Calculated properties

ZnMo2O7 (P21) was studied in r2SCAN, where its Pugh's ratio B/G equals 1.02, its longitudinal sound velocity equals 3.20 km/s, its transverse elastic wave velocity vt equals 2.08 km/s, its Debye sound velocity vD equals 2.29 km/s, its θ_Debye equals 259 K and its minimum phonon thermal conductivity equals 0.59 W/(m K).

Within r2SCAN, La8Ir4Au (R-3m) (remark: metallic, and in good metals electrons carry most of the heat) is found to have a Pugh's ratio B/G of 2.20, a longitudinal sound velocity of 2.63 km/s, a transverse elastic wave velocity vt of 1.40 km/s, a Debye sound velocity vD of 1.56 km/s, a θ_Debye of 144 K and a minimum phonon thermal conductivity of 0.29 W/(m K).

Within r2SCAN, TaCoAu (I4mm) (remark: metallic, and in good metals electrons carry most of the heat) is found to have a Pugh's ratio B/G of 2.55, a longitudinal sound velocity of 4.51 km/s, a transverse elastic wave velocity vt of 2.29 km/s, a Debye sound velocity vD of 2.57 km/s, a θ_Debye of 309 K and a minimum phonon thermal conductivity of 0.83 W/(m K).

Within r2SCAN, Ba2Au3Sn4Bi (P-4m2) (remark: metallic, and in good metals electrons carry most of the heat) is found to have a Pugh's ratio B/G of 3.64, a longitudinal sound velocity of 2.98 km/s, a transverse elastic wave velocity vt of 1.33 km/s, a Debye sound velocity vD of 1.51 km/s, a θ_Debye of 147 K and a minimum phonon thermal conductivity of 0.34 W/(m K).

Within r2SCAN, Fe4Zn (Fmmm) (remark: metallic, and in good metals electrons carry most of the heat) is found to have a Pugh's ratio B/G of 2.45, a longitudinal sound velocity of 5.44 km/s, a transverse elastic wave velocity vt of 2.80 km/s, a Debye sound velocity vD of 3.13 km/s, a θ_Debye of 407 K and a minimum phonon thermal conductivity of 1.2 W/(m K).

Ca5LaN4 (C2/m) was studied in r2SCAN (remark: metallic, and in good metals electrons carry most of the heat), where its Pugh's ratio B/G equals 1.66, its longitudinal sound velocity equals 5.81 km/s, its transverse elastic wave velocity vt equals 3.36 km/s, its Debye sound velocity vD equals 3.73 km/s, its θ_Debye equals 405 K and its minimum phonon thermal conductivity equals 0.93 W/(m K).

AgCuO2 (C2/m) was studied in r2SCAN, where its Pugh's ratio B/G equals 3.59, its longitudinal sound velocity equals 3.55 km/s, its transverse elastic wave velocity vt equals 1.60 km/s, its Debye sound velocity vD equals 1.81 km/s, its θ_Debye equals 235 K and its minimum phonon thermal conductivity equals 0.72 W/(m K).

ordered Mg0.8Cd0.2S (I-4m2) was studied in r2SCAN, where its Pugh's ratio B/G equals 2.96, its longitudinal sound velocity equals 5.73 km/s, its transverse elastic wave velocity vt equals 2.76 km/s, its Debye sound velocity vD equals 3.11 km/s, its θ_Debye equals 324 K and its minimum phonon thermal conductivity equals 0.77 W/(m K).

Within r2SCAN, La5ScMg4 (P4/mmm) (remark: metallic, and in good metals electrons carry most of the heat) is found to have a Pugh's ratio B/G of 1.77, a longitudinal sound velocity of 3.70 km/s, a transverse elastic wave velocity vt of 2.10 km/s, a Debye sound velocity vD of 2.34 km/s, a θ_Debye of 220 K and a minimum phonon thermal conductivity of 0.44 W/(m K).

Within r2SCAN+rVV10, 3R-MoSe2 is found to have a Pugh's ratio B/G of 1.47, a longitudinal sound velocity of 3.74 km/s, a transverse elastic wave velocity vt of 2.23 km/s, a Debye sound velocity vD of 2.47 km/s, a θ_Debye of 268 K and a minimum phonon thermal conductivity of 0.61 W/(m K).

Within r2SCAN, Sr2MgSn (Fm-3m) (remark: metallic, and in good metals electrons carry most of the heat) is found to have a Pugh's ratio B/G of 1.42, a longitudinal sound velocity of 3.74 km/s, a transverse elastic wave velocity vt of 2.25 km/s, a Debye sound velocity vD of 2.49 km/s, a θ_Debye of 230 K and a minimum phonon thermal conductivity of 0.44 W/(m K).

V5Ru6Rh (Immm) was studied in r2SCAN (remark: metallic, and in good metals electrons carry most of the heat), where its Pugh's ratio B/G equals 2.65, its longitudinal sound velocity equals 6.44 km/s, its transverse elastic wave velocity vt equals 3.23 km/s, its Debye sound velocity vD equals 3.62 km/s, its θ_Debye equals 453 K and its minimum phonon thermal conductivity equals 1.3 W/(m K).

Ag3SF (R3) was studied in r2SCAN, where its Pugh's ratio B/G equals 4.66, its longitudinal sound velocity equals 3.13 km/s, its transverse elastic wave velocity vt equals 1.28 km/s, its Debye sound velocity vD equals 1.45 km/s, its θ_Debye equals 160 K and its minimum phonon thermal conductivity equals 0.44 W/(m K).

Within r2SCAN, La2Pd3PtIn2 (P3m1) (remark: metallic, and in good metals electrons carry most of the heat) is found to have a Pugh's ratio B/G of 2.84, a longitudinal sound velocity of 3.76 km/s, a transverse elastic wave velocity vt of 1.84 km/s, a Debye sound velocity vD of 2.07 km/s, a θ_Debye of 219 K and a minimum phonon thermal conductivity of 0.53 W/(m K).

Within r2SCAN, LiDyS2 (R-3m) is found to have a Pugh's ratio B/G of 1.65, a longitudinal sound velocity of 4.44 km/s, a transverse elastic wave velocity vt of 2.57 km/s, a Debye sound velocity vD of 2.85 km/s, a θ_Debye of 311 K and a minimum phonon thermal conductivity of 0.72 W/(m K).

Within r2SCAN, La3Rh9P2 (P-3m1) (remark: metallic, and in good metals electrons carry most of the heat) is found to have a Pugh's ratio B/G of 4.34, a longitudinal sound velocity of 4.70 km/s, a transverse elastic wave velocity vt of 1.97 km/s, a Debye sound velocity vD of 2.23 km/s, a θ_Debye of 257 K and a minimum phonon thermal conductivity of 0.72 W/(m K).